{"compound": "Sc2VMoC4", "space_group": "R-3m", "method": "DFT (r2SCAN)", "formation energy [eV per atom]": -0.5}
{"compound": "Y3Ag2Zn2", "space_group": "C2/m", "method": "DFT (r2SCAN)", "electrons per atom (filled shells, Y 4d)": 2.3, "band centre from the Fermi level (filled shells, Y 4d) [eV]": -1.73, "electrons per atom (filled shells, Ag 4d)": 9.7, "band centre from the Fermi level (filled shells, Ag 4d) [eV]": -5.16, "electrons per atom (filled shells, Zn 3d)": 9.9, "band centre from the Fermi level (filled shells, Zn 3d) [eV]": -7.40}
{"compound": "ordered Hf0.5Zr4.5Zn", "space_group": "P4/mmm", "method": "DFT (r2SCAN)", "permittivity at 633 nm (ε1)": -6.4, "permittivity at 633 nm (ε2)": 20}
{"compound": "ordered In0.5Ga0.5P0.5Sb0.5", "space_group": "P3m1", "method": "PBE0-1/3", "calculated band gap [eV]": 1.8}
{"compound": "CuNbO3", "space_group": "P21/c", "method": "r2SCAN with spin–orbit coupling", "remark": "The undoped crystal's own electrons and holes change the coefficient by 10 μV/K or more up to 10¹⁸ per cm³ at 600 K and up to 10²⁰ at 900 K, and the second set's often at heavier doping and lower temperature too. Those values, of which some even have their sign reversed, hang on the gap, and on giving electrons and holes the same relaxation time. r2SCAN usually makes a gap too narrow. HSE06 gives these bands a gap of 1.80 eV", "undoped Seebeck coefficient (600 K) [μV/K]": -500, "undoped Seebeck coefficient (900 K) [μV/K]": -429}
{"compound": "Sr2MgMoO6", "space_group": "I4/m", "system": "(001) surface, ending in Sr2O2 over MgMoO4 and, on the other side, ending in MgMoO4 over Sr2O2", "method": "DFT (r2SCAN)", "mean surface energy [J/m²]": 1.24, "filled surface states above valence top [eV]": 0.76, "mean tensile surface stress averaged over directions [N/m]": 1.5}
{"compound": "MgPdAl3", "space_group": "Pnma", "method": "DFT (r2SCAN)", "elastic constant (C11) [GPa]": 186, "elastic constant (C12) [GPa]": 58.1, "elastic constant (C13) [GPa]": 53.5, "elastic constant (C22) [GPa]": 118, "elastic constant (C23) [GPa]": 65.0, "elastic constant (C33) [GPa]": 128}
{"compound": "TaOI2", "space_group": "C2/m", "method": "r2SCAN+rVV10", "electron mass (along b) [m_e]": 0.53, "electron mass (at 5° from c) [m_e]": 0.77, "electron mass (at 5° from the normal to the bc plane) [m_e]": 4.0}